DFT results

Task: estimate the r2SCAN result for Ba2TbNbO6 (I4/m) (remark: 4f levels left out).
Answer: ∂E_g/∂p 19.0 meV/GPa, calculated slope of E_g versus the natural logarithm of volume -2.73 eV, calculated a_V (lowest direct gap) -3.00 eV and incompressibility K 144 GPa

Q: What does r2SCAN give for KBaOH (P4/nmm)?
A: The m_e* is 0.60 m₀.

Task: estimate the r2SCAN result for Li5PS4Cl2 (Amm2).
Answer: hull distance 19 meV atom⁻¹, crystal binding energy relative to isolated atoms 3.54 eV/atom and ρ_calc 1.97 g/cm³

Q: What does r2SCAN give for BaRhIn4 (Cmcm)?
A: The closest Rh–In contact distance is 2.64 Å, the smallest indium–indium separation d_min is 2.95 Å and the closest Ba–In contact distance is 3.49 Å.

Task: estimate the HSE06+SOC result for electrons in calcite-type InBO3 (R-3c).
Answer: S (600 K, doping 1e+18 cm⁻³) -484 μV/K, S (600 K, doping 1e+19 cm⁻³) -289 μV/K and S (600 K, doping 1e+20 cm⁻³) -117 μV/K

Q: What does r2SCAN+rVV10 give for cubic BaF2(111) with a hexagonal CdS(11-20) overlayer?
A: The work of separation (WoS) is 0.383 J/m^2, the shortest nearest-neighbour distance across the interface is 2.20 Å and the interfacial dipole is 0.804 eV.

Task: estimate the r2SCAN result for Ba6RhPd2Pt (R3).
Answer: calculated band gap with SOC 0.00 eV

Q: What does r2SCAN+rVV10 give for KV5Te8 (C2/m)?
A: The vanadium 3d density of states at the Fermi energy per eV per vanadium atom is 0.81, the tellurium 5s density of states at the Fermi energy per eV per tellurium atom is 0.006 and the tellurium 5p density of states at the Fermi energy per eV per tellurium atom is 0.13.